HSE06 hybrid DFT gives holes in SmCuP₂ [I4/mmm] a thermopower at room temperature for a doping level of 1e+18 cm⁻³ of 0 uV/K, a thermopower at room temperature for a doping level of 1e+19 cm⁻³ of 0 uV/K, a thermopower at room temperature for a doping level of 1e+20 cm⁻³ of 0 uV/K and a thermopower at room temperature for a doping level of 1e+21 cm⁻³ of -8 uV/K.